LuZnPO in C2/m; DFT-r2SCAN; unit cell volume 252.9 Å³; number of atoms in the cell 16
triclinic Bi6Mo2O15 in P1; r2SCAN+rVV10; unit cell volume 349.1 Å³; number of formula units Z 1
double perovskite Cs2InSbBr6; DFT-r2SCAN; unit cell volume (40 atoms) 1589 Å³
SnSiO4 in Cc; MACE-MPA-0+D3(BJ) (machine-learned potential); unit cell volume 882.5 Å³; number of formula units Z 8
tetragonal LaCuAl3 in I4mm; r2SCAN+rVV10; unit cell volume 194.5 Å³; number of atoms in the cell 10
rhombohedral Be10Al2C5N2 in R3m; DFT-r2SCAN; unit cell volume (hexagonal axes) 429.8 Å³; number of formula units Z 3; volume per atom 7.540 Å³
B2 MgAg in Pm-3m; DFT-PBEsol; unit cell volume 35.42 Å³; number of atoms in the cell 2
CuPt-ordered InGaAs2; DFT-PBEsol; unit cell volume (hexagonal axes) 305.4 Å³; number of formula units Z 3
tetragonal Sc3Cu2Al in P4/mmm; DFT-r2SCAN; unit cell volume (6 atoms) 106.6 Å³
tetragonal Ti2Ag2CoCuAl2 in P-4m2; PET-OMat-S (machine-learned potential); unit cell volume 119.5 Å³; number of formula units Z 1
rhombohedral scandium orthoaluminate (ScAlO3) in R32; rigid-ion Morse (force field); unit cell volume (hexagonal axes, 30 atoms) 303.0 Å³
AuPO3 in Ima2; DFT-HSE06; unit cell volume 418.2 Å³; number of atoms in the cell 20
In3AlSb4 in Amm2; r2SCAN+D3(BJ)-ATM; unit cell volume 531.7 Å³; number of formula units Z 2
cubic MgYPdCu in F-43m; DFT (LDA); unit cell volume 279.5 Å³; number of formula units Z 4; volume per atom 17.47 Å³
MnCu2Sn in I4/mmm; MACE-MPA-0 (machine-learned potential) (remark: not the ground state); unit cell volume 120.5 Å³; number of formula units Z 2
monoclinic HfNbCrN3 in C2/c; PET-OMat-S (machine-learned potential); unit cell volume (24 atoms) 253.5 Å³